Calculated properties

| compound | space group | system | functional | remark | result | experiment |
|---|---|---|---|---|---|---|
| HfSSe | - | sheet, -0.8% uniaxial strain along a shortest lattice vector | LDA | - | electron affinity χ 5.3 eV | - |
| ScYN<sub>2</sub> | - | (110) surface slab, film thickness ~10 Å, {100}-oriented with respect to the parent cubic axes, In in place of the outermost Y | GGA-PBEsol | - | electron affinity χ 3.9 eV | - |
| MgGeP2 | I-42d | (110) surface, 6.1 Å film | rev-vdW-DF2 | - | surface electron affinity χ 4.8 eV | - |
| Bi<sub>3</sub>SbSe<sub>2</sub>Te<sub>4</sub> | Cm, No. 8 | 2D sheet, 1-layer | HSEsol | doubtful | surface electron affinity χ 4.8 eV | - |
| BN | P-6m2, No. 187 | 2D sheet, number of layers: 5 | LDA | - | surface electron affinity χ 1.9 eV | BN (cubic, F-43m): surface electron affinity -0.3 eV |
| LiInO2 | I41/amd | (001) surface, 7.0 Å film | HSE06@PBE | - | surface electron affinity χ 4.1 eV | - |